## Ca1 O6 Sr1 Te2 (P1, No. 1)
r2SCAN results
heat of formation: -2.1 eV/atom

## C1 F1 O3 Sr1 Tl1 (P-6m2, No. 187)
r²SCAN, static, by perturbation theory results
powder average of the second-order non-linear coefficient d at zero frequency: 1.67 pm/V
maximum static SHG coefficient for parallel polarizations: 2.42 pm/V

## Cu1 Ni2 Pd4 Zn1 (P4/mmm, No. 123), double counting: fixed, kelvin: 600
PBEsol+DMFT at 600 K with a fixed double counting, paramagnetic results
DMFT gap in the paramagnetic phase: 0.0 eV
largest long-lived local moment along one axis in paramagnetic DMFT: 0.8 Bohr magnetons
maximum DMFT instantaneous local moment √⟨m_z²⟩: 1.05 Bohr magnetons

## ScNbFe4 (P-6m2), at 5 GPa
PET-OMat-S (machine-learned potential) results
mean atomic volume: 13 Å^3/atom